Computed values

compound & symmetry & functional & remark & total magnetic moment [μB per formula unit] \\
\hline
Ca$_{2}$La$_{4}$Mn$_{2}$ON & I4/mmm & PBEsol+SOC & another spin order may be lower & 7.19 \\
Suzuki-type Li6MgBr8 & Fm-3m & r²SCAN+rVV10 & - & 0.00 \\
MnIr$_{2}$Al & P4/mmm & LDA & other calculations of this phase find no net moment & 3.94 \\
CoMn & R$\bar{3}$m & PBEsol & doubtful & 0.35 \\
Mn$_{2}$CoAuSb$_{2}$ & R3m & SCAN & another spin order may be lower & 8.18 \\
CsTi15AlSn4Bi4 & Amm2 & r²SCAN+rVV10 & the magnetic order is undecided & 1.26 \\
CrMn$_{3}$B$_{4}$ & Pm & PBE & - & 5.96 \\
NaFeGe2O6 & C2/c & r²SCAN+U & - & 0.00 \\
GdCu$_{4}$In & F$\bar{4}$3m & r²SCAN & - & 0.00 \\
IrGa$_{4}$Al & I4/mcm & r²SCAN & - & 0.00 \\
Ba$_{3}$MgTl & Pmc2$_{1}$ & r²SCAN+rVV10 & - & 0.36 \\
CuBe$_{4}$O$_{5}$ & P4$_{2}$/mmc & r²SCAN+U & - & 0.00 \\
Cs$_{2}$Cu$_{2}$MnCl$_{6}$ & C2/m & r²SCAN+U+rVV10 & - & 0.00 \\
Ti6FeS2 & P-62m & r²SCAN & - & 0.30 \\
Mn$_{2}$NiO$_{3}$ & P$\bar{3}$m1 & PBE+U & - & 0.00 \\
rhombohedral BFO & - & r²SCAN & - & 0.00 \\
FePd$_{2}$Cu & P4/mmm & PBEsol+SOC & other calculations of this phase find no net moment & 3.53 \\
rock-salt tin(II) selenide & - & HSEsol & - & 0.00 \\
Mn$_{3}$PdC & Pm$\bar{3}$m & HSE06 & not the ground state & 12.47 \\
MnCoFe$_{4}$O$_{8}$ & F$\bar{4}$3m & PBE & - & 12.00 \\
Ag$_{3}$MnSc$_{3}$Se$_{8}$ & R$\bar{3}$m & r²SCAN & - & 0.00 \\
barium cuprate & Cmcm & r²SCAN+D3(BJ) & other calculations of this phase find no net moment & 1.0 \\
ThRu$_{2}$Be$_{2}$ & Fddd & r²SCAN & - & 0.00 \\
Sc$_{3}$CrC$_{4}$ & Immm & r²SCAN & - & 0.00 \\